Simulation summary

C8H8BrClO [P21/c] was studied in r2SCAN+rVV10, where its electron mass (at 3° from the normal to the ab plane) equals 2.0 m_e, its electron mass (along b) equals 2.5 m_e and its electron mass (at 3° from a) equals 4.4 m_e.
Within DFT-r2SCAN, K2Cu(SeO4)2·6H2O [P21/c] is found to have an electron mass (at 4° from a) of 43 m_e.
FeSc7Br12 [R-3, No. 148] was studied in r2SCAN+rVV10, where its electron mass (in the ab plane) equals 26 m_e and its electron mass (along c) equals 4.1 m_e.
Within r2SCAN+rVV10, Rb2PmBiS4 [P2/m] is found to have an electron mass (along b) of 0.21 m_e, an electron mass (at 4° from the normal to the bc plane) of 0.72 m_e and an electron mass (at 4° from c) of 2.0 m_e.
Within r2SCAN+rVV10, C32H24N2O2 [P-1, No. 2] is found to have an electron mass (at 6° from [011]) of 2.2 m_e, an electron mass (at 22° from [01−1]) of 15 m_e and an electron mass (at 22° from the normal to the bc plane) of 26 m_e.
Ba2Cu3ZnF14 [C2/c, No. 15] was studied in DFT-r2SCAN, where its electron mass (along b) equals 6.9 m_e.
Within DFT-r2SCAN, Dy2ZnS4 [Pnma, No. 62] is found to have an electron mass (along b) of 0.35 m_e, an electron mass (along a) of 0.92 m_e and an electron mass (along c) of 2.0 m_e.
Within r2SCAN+rVV10, TlCaSBr [R3m] is found to have an electron mass (in the ab plane) of 1.1 m_e and an electron mass (along c) of 1.4 m_e.
Within DFT-r2SCAN, YTcO4Br [C2/m, No. 12] is found to have an electron mass (at 4° from a) of 2.1 m_e, an electron mass (along b) of 3.9 m_e and an electron mass (at 4° from the normal to the ab plane) of 10 m_e.
Within r2SCAN+rVV10, C12H11N3O3 [P-1, No. 2] is found to have an electron mass (at 19° from b) of 2.4 m_e, an electron mass (at 20° from the normal to the bc plane) of 10 m_e and an electron mass (at 10° from the normal to the ab plane) of 11 m_e.
GaCrSe3 [P2_1/m, No. 11] was studied in r2SCAN+rVV10, where its electron mass (along b) equals 1.2 m_e, its electron mass (at 2° from a) equals 1.3 m_e and its electron mass (at 2° from the normal to the ab plane) equals 18 m_e.
Within DFT-r2SCAN, SrAg2RuF8 [P2/m, No. 10] is found to have an electron mass (along c) of 22 m_e.
BaCaAs2 [P-6m2] was studied in r2SCAN+rVV10, where its electron mass (in the ab plane) equals 0.78 m_e and its electron mass (along c) equals 0.10 m_e.
Within r2SCAN+rVV10, KBCl4 [P2_1/m, No. 11] is found to have an electron mass (at 2° from [101]) of 0.61 m_e, an electron mass (along b) of 0.64 m_e and an electron mass (along [10−1]) of 0.66 m_e.
KAsBrF3 [P-1, No. 2] was studied in DFT-r2SCAN, where its electron mass (at 20° from a) equals 1.7 m_e, its electron mass (at 8° from the normal to the ac plane) equals 2.9 m_e and its electron mass (at 8° from [101]) equals 4.1 m_e.
Within r2SCAN+rVV10, Ba2CdO2Br2 [C2/m, No. 12] is found to have an electron mass (at 14° from c) of 0.39 m_e, an electron mass (along b) of 0.41 m_e and an electron mass (at 14° from the normal to the bc plane) of 0.51 m_e.
Within r2SCAN+rVV10, KYPo2 [R-3m, No. 166] is found to have an electron mass (in the ab plane) of 0.42 m_e and an electron mass (along c) of 0.80 m_e.
CdZn2F6 [C2/m] was studied in DFT-r2SCAN, where its electron mass (along b) equals 0.46 m_e, its electron mass (at 10° from c) equals 0.47 m_e and its electron mass (at 10° from the normal to the bc plane) equals 0.51 m_e.
Within DFT-r2SCAN, AcAg2BSe4 [I222, No. 23] is found to have an electron mass (along c) of 0.36 m_e, an electron mass (along a) of 0.55 m_e and an electron mass (along b) of 0.70 m_e.
Within DFT-r2SCAN, tetragonal WO3 [P4/ncc, No. 130] is found to have an electron mass (in the ab plane) of 0.21 m_e. As measured, WO3 (P21/c) has an electron mass of 0.9 m_e (298 K, approximate value).
CuBr2 [C2/m, No. 12] was studied in r2SCAN+rVV10, where its electron mass (at 30° from the normal to the bc plane) equals 1.3 m_e and its electron mass (along b) equals 3.8 m_e.
Within r2SCAN+rVV10, SiTeCl [C2/m, No. 12] is found to have an electron mass (along b) of 0.32 m_e, an electron mass (along c) of 0.45 m_e and an electron mass (normal to the bc plane) of 14 m_e.
LiTlHgS2 [C2/m, No. 12] was studied in r2SCAN+rVV10, where its electron mass (along b) equals 0.25 m_e, its electron mass (at 7° from a) equals 0.33 m_e and its electron mass (at 7° from the normal to the ab plane) equals 1.4 m_e.
Within r2SCAN+U, MnGe(BO3)2 [R-3, No. 148] is found to have an electron mass (in the ab plane) of 0.57 m_e and an electron mass (along c) of 2.9 m_e.
Within DFT-r2SCAN, Li8AmO6 [R-3] is found to have an electron mass (in the ab plane) of 34 m_e and an electron mass (along c) of 37 m_e.
Within r2SCAN+rVV10, C10H12N2O2 [P21] is found to have an electron mass (along b) of 9.8 m_e and an electron mass (at 3° from a) of 14 m_e.
KBeUS4 [P21/m] was studied in DFT-r2SCAN, where its electron mass (along a) equals 0.77 m_e and its electron mass (along b) equals 12 m_e.
Within DFT-r2SCAN, PbPtTiO6 [P-31c] is found to have an electron mass (in the ab plane) of 0.67 m_e and an electron mass (along c) of 0.53 m_e.
Tl3B3S10 [P-1, No. 2] was studied in DFT-r2SCAN, where its electron mass (at 17° from [101]) equals 0.53 m_e, its electron mass (at 28° from [110]) equals 0.73 m_e and its electron mass (at 26° from the normal to the ac plane) equals 2.1 m_e.
C16H22O2 [P-1, No. 2] was studied in r2SCAN+rVV10, where its electron mass (along b) equals 3.4 m_e and its electron mass (at 10° from the normal to the ab plane) equals 26 m_e.
CsPuSn2Br8 [P-1, No. 2] was studied in r2SCAN+rVV10, where its electron mass (at 2° from [1−10]) equals 11 m_e.
Na2Ag(CO3)2 [P2_1/c, No. 14] was studied in DFT-r2SCAN, where its electron mass (along c) equals 3.9 m_e and its electron mass (along b) equals 4.5 m_e.